We ran r2SCAN on ErZnSi (P63/mmc, hexagonal) and found that its unit-cell volume is 113.3 Å³ and its number of formula units Z is 2.
When SnO (Pmn21, orthorhombic) is calculated with LDA (remark: doubtful: it relaxed to a cell whose proportions differ from the given one's by over 8%), the unit cell volume is 67.46 Å³ and the number of formula units Z is 2.
We ran SevenNet-l3i5 (machine-learned potential) on K3F2Cl (Immm, orthorhombic) and found that its cell volume V is 302.2 Å³ and its number of formula units Z is 2.
When ordered NaTa0.5Nb0.5O3 (R3, rhombohedral) is calculated with SevenNet-0 (machine-learned potential), the unit cell volume (hexagonal axes, 30 atoms) is 371.7 Å³ and the volume per atom is 12.39 Å³.
We ran PET-MAD-S 1.6 (machine-learned potential) on SiO2 (Pbca, orthorhombic) and found that its unit cell volume (Z = 8) is 192.7 Å³ and its volume per atom is 8.031 Å³.
We ran SevenNet-l3i5+D3(BJ) (machine-learned potential) on NbVO5 (P4/nmm, tetragonal) and found that its unit cell volume is 193.2 Å³ and its number of atoms in the cell is 14.
When HfHgGa2 (C2/m, monoclinic) is calculated with r2SCAN, the cell volume is 144.8 Å³, the number of atoms in the cell is 8 and the volume per atom is 18.11 Å³.
When HgCd7Te8 (F-43m) is calculated with r²SCAN+rVV10, the volume of the unit cell is 2218 Å³, the number of formula units Z is 4 and the volume per atom is 34.66 Å³.